We ran PET-MAD, by classical dynamics at 300 K on Cd2Au4Ba (No. 139) (temperature: 800) and found that its linear thermal expansion at 300 K in dynamics under a universal potential is 26.5 10⁻⁶/K. We ran PET-OMat, by classical dynamics at 300 K on RbCrCl3 (C2/c) (temperature: 800) and found that its linear thermal expansion at 300 K in dynamics under a universal potential is 48.1 10⁻⁶/K.